DFT results

Formula	Symmetry	Functional	Remark	Result
Br₃Pu	Cmcm	LDA+U	another spin order may be lower	total spin moment per formula unit 5.00 μB
Y7Te8I5	Imm2	r2SCAN+rVV10	-	total magnetic moment per formula unit 0.00 μB
BiHf₄N₂	R3̄m	HSE06+D3	the magnetic order is undecided	total magnetic moment 0.99 μB per formula unit
AlGeSe	R-3m	HSE06+D3	-	magnetic moment per formula unit 0.00 μB